{"formula": "CaCoIrSi2", "sg": "I-4m2", "xc": "r²SCAN", "ρ_a(300 K) [μΩ-cm]": 14, "ρ_c(300 K) [μΩ-cm]": 8.8}